{"compound": "Pt₄RhMo", "space_group": "C2/m, no. 12", "method": "r2SCAN", "electrons per atom (filled shells, Mo 4d)": 5.1, "band centre from the Fermi level (filled shells, Mo 4d) [eV]": -3.32, "electrons per atom (filled shells, Rh 4d)": 8.2, "band centre from the Fermi level (filled shells, Rh 4d) [eV]": -2.89, "electrons per atom (filled shells, Pt 5d)": 8.9, "band centre from the Fermi level (filled shells, Pt 5d) [eV]": -3.91}